## RuO2 (ruthenium oxide) (#205)
vdW-DF-C09 results
conventional cell volume (Z = 4): 112.8 Å³

## SrFe2HfO6 (strontium iron hafnium oxide) (#155)
DFT-PBEsol results
remark: doubtful
conventional cell volume (hexagonal axes): 317.8 Å³
number of atoms in the cell: 30
volume per atom: 10.59 Å³

## intermetallic Sr2Pt2Cd (#71)
DFT-r2SCAN results
conventional cell volume (Z = 2): 249.0 Å³
volume per atom: 24.90 Å³

## GaS (gallium sulfide) (#63)
SevenNet-l3i5+D3(BJ) (machine-learned potential) results
conventional cell volume: 343.8 Å³
number of formula units Z: 8

## NaCdP (P-6m2)
WC results
conventional cell volume (3 atoms): 71.85 Å³

## PbSnSe2 (lead tin selenide) (#166)
DFT-PBEsol results
conventional cell volume (hexagonal axes, Z = 3): 328.3 Å³

## ZrZnCSe (#156)
vdW-DF results
conventional cell volume (Z = 1): 85.52 Å³

## intermetallic NbZnPt2 (#123)
DFT-PBEsol results
conventional cell volume (Z = 1): 60.86 Å³

## GaB3N2As2 (#25)
DFT (LDA) results
conventional cell volume (8 atoms): 105.9 Å³

## InNaP2Se6 (#163)
DFT-r2SCAN results
conventional cell volume (20 atoms): 532.8 Å³

## Ag2NiF6 (C2/m)
r2SCAN+U results
conventional cell volume (18 atoms): 237.6 Å³

## TlAu2Sb (Pm)
SevenNet-0 (machine-learned potential) results
conventional cell volume (Z = 1): 96.03 Å³

## Ga2Al2N3P (#8)
PET-MAD-S 1.6 (machine-learned potential) results
conventional cell volume: 205.8 Å³
number of atoms in the cell: 16

## IrBr3 (iridium bromide) (#162)
r2SCAN+rVV10 results
conventional cell volume: 213.1 Å³
number of formula units Z: 2

## intermetallic CoCu5Al (#160)
DFT-r2SCAN results
conventional cell volume (hexagonal axes): 249.6 Å³
number of formula units Z: 3

## KAg2BiCl6 (R-3)
DFT-PBEsol results
conventional cell volume (hexagonal axes): 902.9 Å³
number of atoms in the cell: 30

## rock-salt TiN (Fm-3m)
DFT (LDA) results
conventional cell volume (Z = 4): 73.02 Å³

## LaBiO3 (lanthanum bismuth oxide) (#62)
DFT-PBEsol results
conventional cell volume (20 atoms): 336.3 Å³

## Ag4Au2TaNbS8 (P-4m2)
AM05 results
conventional cell volume: 418.6 Å³
number of atoms in the cell: 16
volume per atom: 26.16 Å³

## NbVO4 (niobium vanadium oxide) (#26)
SevenNet-l3i5 (machine-learned potential) results
conventional cell volume: 155.2 Å³
number of formula units Z: 2

## NaZnAs (sodium zinc arsenide) (#129)
r2SCAN+rVV10 results
conventional cell volume: 118.6 Å³
number of atoms in the cell: 6

## C10H4Cl2N4S4 (P21/c)
r2SCAN+rVV10 results
conventional cell volume: 657.1 Å³
number of formula units Z: 2

## intermetallic MgLaSn (#194)
DFT-PBEsol results
conventional cell volume: 160.2 Å³
number of formula units Z: 2

## Lu3CoO (lutetium cobalt oxide) (#167)
DFT-r2SCAN results
conventional cell volume (hexagonal axes): 538.4 Å³
number of atoms in the cell: 30
volume per atom: 17.95 Å³

## K4CaPu3O12 (potassium calcium plutonium oxide) (#229)
r2SCAN+U results
conventional cell volume (40 atoms): 617.6 Å³
volume per atom: 15.44 Å³

## ordered Hf1.5Zr0.5Ti2Al3 (#44)
DFT-PBEsol results
conventional cell volume: 486.2 Å³
number of atoms in the cell: 28

## ZrNF (F-43m)
PBE+U results
conventional cell volume: 141.2 Å³
number of atoms in the cell: 12

## intermetallic SrScPt2Zn (#22)
DFT (LDA) results
conventional cell volume (Z = 4): 402.5 Å³

## intermetallic Ag7Cu (#47)
PET-OMAD-S (machine-learned potential) results
conventional cell volume (8 atoms): 128.0 Å³
volume per atom: 16.01 Å³

## monoclinic Cu2GeS3
HSE12s results
conventional cell volume: 450.4 Å³
number of atoms in the cell: 24

## AgGe2P3 (#9)
SevenNet-0 (machine-learned potential) results
conventional cell volume: 525.5 Å³
number of atoms in the cell: 24

## PtS2 (platinum sulfide) (#65)
r2SCAN+rVV10 results
conventional cell volume (Z = 2): 121.7 Å³